Simulation summary

HSE run on GaIr2Mn [P4/mmm] finished: lowest optical phonon at the zone centre (negative if imaginary) = 98.10 cm⁻¹
SG4 run on rock-salt ZrC [Fm-3m], +1% uniaxial strain along [111] finished: lowest optical phonon at the zone centre (negative if imaginary) = 439.7 cm⁻¹
r²SCAN run on Mg2CdZn3Te6 [P3m1], +2.4% biaxial strain in the (0001) plane finished: lowest optical phonon at the zone centre (negative if imaginary) = 22.61 cm⁻¹, mean electronic relative permittivity = 6.779, long-wavelength refractive index (mean over directions) = 2.604
HSE run on Ti3Se [Cmcm], on the lattice of Ti3S finished: lowest optical phonon at the zone centre (negative if imaginary) = 118.4 cm⁻¹